First-principles data

When β-Al0.5In0.25Ga1.25O3/β-AlIn0.5Ga0.5O3 on β-AlIn0.5Ga0.5O3(−201) is calculated with a dielectric-dependent hybrid + SOC (remark: this method failed a lab check: barrier for holes), the band offset VBM(β-Al0.5In0.25Ga1.25O3) − VBM(β-AlIn0.5Ga0.5O3) is -0.0105 eV.
When the junction between LaAl0.75Lu0.25O3 and KTaO3, (001) orientation, at the in-plane lattice constant of LaAl0.75Lu0.25O3 is calculated with a dielectric-dependent hybrid + SOC, the band offset VBM(LaAl0.75Lu0.25O3) − VBM(KTaO3) is 0.511 eV, the calculated band gap Eg of LaAl0.75Lu0.25O3 is 5.942 eV and the calculated band gap Eg of KTaO3 is 3.865 eV.
When the junction between In0.4375Al0.4375Ga0.125P and GaAs, (110) orientation, at the in-plane lattice constant of AlP0.75Sb0.25 is calculated with HSE06 + SOC, the band offset VBM(In0.4375Al0.4375Ga0.125P) − VBM(GaAs) is -0.731 eV, the calculated band gap Eg of In0.4375Al0.4375Ga0.125P is 2.179 eV and the calculated band gap Eg of GaAs is 1.324 eV.
We ran a dielectric-dependent hybrid + SOC on the junction between PbSnO3 and PbZrO3, (001) orientation, at the in-plane lattice constant of PbSnO3 and found that its band offset VBM(PbSnO3) − VBM(PbZrO3) is -0.291 eV, its calculated band gap Eg of PbSnO3 is 3.003 eV and its calculated band gap Eg of PbZrO3 is 3.475 eV.
When the junction between PbTiO3 and KTa0.75Nb0.25O3, (001) orientation, at the in-plane lattice constant of SrTiO3 is calculated with a dielectric-dependent hybrid + SOC, the band offset VBM(PbTiO3) − VBM(KTa0.75Nb0.25O3) is 1.257 eV, the calculated band gap Eg of PbTiO3 is 2.410 eV and the calculated band gap Eg of KTa0.75Nb0.25O3 is 3.551 eV.
We ran a dielectric-dependent hybrid + SOC on the junction between KNbO3 and K0.5Na0.5TaO3, (001) orientation, at the in-plane lattice constant of SrTiO3 and found that its band offset VBM(KNbO3) − VBM(K0.5Na0.5TaO3) is 0.167 eV, its calculated band gap Eg of KNbO3 is 2.98 eV and its calculated band gap Eg of K0.5Na0.5TaO3 is 4.01 eV.
We ran a dielectric-dependent hybrid + SOC on the junction between β-(Al0.375Ga0.625)2O3 and β-AlGaO3, (−201) orientation, at the in-plane lattice constant of β-(Al0.375Ga0.625)2O3 (remark: this method failed a lab check: barrier for holes) and found that its band offset VBM(β-(Al0.375Ga0.625)2O3) − VBM(β-AlGaO3) is 0.067 eV.
When the junction between AgTaO3 and La0.5Y0.5Al0.5Sc0.5O3, (001) orientation, at the in-plane lattice constant of AgTaO3 is calculated with a dielectric-dependent hybrid + SOC, the band offset VBM(AgTaO3) − VBM(La0.5Y0.5Al0.5Sc0.5O3) is 0.688 eV, the calculated band gap Eg of AgTaO3 is 3.324 eV and the calculated band gap Eg of La0.5Y0.5Al0.5Sc0.5O3 is 6.624 eV.
When the junction between LaScO3 and LaSc0.25In0.75O3, (001) orientation, at the in-plane lattice constant of NdScO3 is calculated with a dielectric-dependent hybrid + SOC, the band offset VBM(LaScO3) − VBM(LaSc0.25In0.75O3) is -0.207 eV, the calculated band gap Eg of LaScO3 is 6.184 eV and the calculated band gap Eg of LaSc0.25In0.75O3 is 5.517 eV.